Formula; Symmetry; Method; Fermi-level DOS projected onto Zr 4d orbitals (per eV per Zr atom); Fermi-level DOS projected onto Ti 3d orbitals (per eV per Ti atom); Fermi-level DOS projected onto Mn 3d orbitals (per eV per Mn atom)
ordered Zr0.5Ti0.5Mn; #123; DFT (r2SCAN); 0.97; 1.16; 0.78